First-principles data

Task: estimate the DFT-PBEsol result for monoclinic PtPd$_3$Ge$_4$ in No. 6.
Answer: cell volume (Z = 1) 127.3 Å³

Q: What does r2SCAN+rVV10 give for MgLu$_2$S$_4$ thiospinel?
A: The cell volume (56 atoms) is 1299 Å³ and the volume per atom is 23.19 Å³.

Q: What does DFT-PBEsol give for orthorhombic PtRhLu in No. 74?
A: The cell volume is 206.7 Å³, the number of formula units Z is 4 and the volume per atom is 17.22 Å³.

Q: What does DFT-r2SCAN give for monoclinic Al$_3$ZnY$_3$ in No. 12?
A: The cell volume (Z = 4) is 651.0 Å³ and the volume per atom is 23.25 Å³.

Q: What does PW91 give for rhombohedral Bi$_5$Sb$_3$ in No. 160?
A: The cell volume (hexagonal axes, Z = 3) is 844.8 Å³.

Q: What does DFT-HSE06 give for tetragonal Zn$_2$TeS in No. 115?
A: The cell volume is 96.96 Å³ and the number of formula units Z is 1.

Task: estimate the DFT-r2SCAN result for hexagonal PtErAs in No. 194.
Answer: cell volume 235.2 Å³, number of atoms in the cell 12 and volume per atom 19.60 Å³

Task: estimate the DFT-HSE06 result for monoclinic Pr$_2$GeP in No. 14.
Answer: cell volume 450.1 Å³ and number of formula units Z 4

Q: What does PET-MAD-S 1.6 (machine-learned potential) give for CdSnSSe in P4/mmm?
A: The cell volume (4 atoms) is 94.93 Å³ and the volume per atom is 23.73 Å³.

Task: estimate the DFT (LDA) result for orthorhombic Co$_5$La in No. 66.
Answer: cell volume (Z = 4) 316.4 Å³

Task: estimate the DFT-HSE06 result for rhombohedral MgCa$_4$S$_5$ in No. 166.
Answer: cell volume (hexagonal axes) 658.5 Å³, number of formula units Z 3 and volume per atom 21.95 Å³

Q: What does r2SCAN+U give for triclinic lanthanum cobaltate in No. 2?
A: The cell volume is 114.9 Å³, the number of atoms in the cell is 10 and the volume per atom is 11.49 Å³.

Task: estimate the MACE-MPA-0 (machine-learned potential) result for orthorhombic Pt$_2$NiCo$_5$ in No. 38.
Answer: cell volume 197.1 Å³ and number of atoms in the cell 16

Task: estimate the DFT-r2SCAN result for orthorhombic Ga$_4$Rh$_5$Sr$_2$ in No. 69.
Answer: cell volume (44 atoms) 833.8 Å³

Task: estimate the PET-OMat-S (machine-learned potential) result for zinc-blende ZnS.
Answer: cell volume 161.7 Å³ and number of atoms in the cell 8

Task: estimate the DFT-HSE06 result for cubic AgCuYCa in No. 216.
Answer: cell volume (16 atoms) 374.1 Å³

Task: estimate the Stillinger-Weber (force field) result for hexagonal cadmium monosulfide in No. 186.
Answer: cell volume (Z = 4) 198.7 Å³ and volume per atom 24.83 Å³

Q: What does AM05 give for rock-salt titanium(III) nitride?
A: The cell volume is 74.81 Å³, the number of formula units Z is 4 and the volume per atom is 9.351 Å³.

Task: estimate the DFT-PBEsol result for trigonal VZr$_5$N$_6$ in No. 164 (remark: not the ground state; doubtful).
Answer: cell volume 134.8 Å³, number of atoms in the cell 12 and volume per atom 11.23 Å³

Q: What does DFT-r2SCAN give for LuScPdB3C3Bi in R3?
A: The cell volume (hexagonal axes) is 432.0 Å³ and the number of formula units Z is 3.

Q: What does DFT-r2SCAN give for tetragonal ZnCaAsF in No. 129?
A: The cell volume (8 atoms) is 138.6 Å³.

Q: What does WC give for trigonal AlK$_2$F$_6$ in No. 164?
A: The cell volume is 121.4 Å³ and the number of formula units Z is 1.

Task: estimate the DFT-r2SCAN result for rhombohedral AuLuO$_2$ in No. 166.
Answer: cell volume (hexagonal axes, Z = 3) 187.4 Å³

Task: estimate the DFT-r2SCAN result for orthorhombic CdZn$_2$Ti$_3$ in No. 65 (remark: doubtful).
Answer: cell volume 197.6 Å³, number of formula units Z 2 and volume per atom 16.47 Å³